At the SevenNet-0 (machine-learned potential) level, Li2ZnPbO4 [I-42m, no. 121] shows a softest optical mode frequency at q = 0 (negative if unstable) of 99.75 1/cm.
According to DFT (PBEsol), Ba2SF2 [P-3m1, no. 164] has a softest optical mode frequency at q = 0 (negative if unstable) of 75.60 1/cm, a ⟨ε_∞⟩ of 3.431, a κ_l,avg (300 K) of 4.586 W m-1 K-1, a basal-plane (⊥ c) lattice thermal conductivity at T = 300 K of 4.508 W m-1 K-1, a c-axis component of the lattice thermal conductivity tensor at 300 K of 4.740 W m-1 K-1 and a mean κ_lat of the monoisotopic crystal at T = 300 K of 4.598 W m-1 K-1.
According to PET-MAD-S 1.6 (machine-learned potential), matlockite-type BaFCl [P4/nmm, no. 129] (shear strain of +2.4% between the [001] and [110] directions) has a softest optical mode frequency at q = 0 (negative if unstable) of 80.36 1/cm.
According to DFT (PBEsol), Zr2AgIn [Pmmm, no. 47] has a softest optical mode frequency at q = 0 (negative if unstable) of 96.01 1/cm, an electron-phonon coupling constant λ of 0.467 and an electronic mean free path at T = 300 K of 4.923 nm.